Calculated properties

| crystal | space group | case | theory | 50% thermal conductivity accumulation frequency at 100 nm grain size [cm⁻¹] | 90% thermal conductivity accumulation frequency at 100 nm grain size [cm⁻¹] |
|---|---|---|---|---|---|
| clinosafflorite (As2Co) | - | at 300 K | r2SCAN meta-GGA | 120 | 219 |
| CrGaSe8V3 | R3m, No. 160 | at 600 K | r2SCAN meta-GGA | 50 | 90 |
| AuCuF5 | P-1, No. 2 | at 300 K | r2SCAN meta-GGA | 59 | 256 |
| S3VY | Pnma, No. 62 | at 300 K | r2SCAN meta-GGA | 77 | 205 |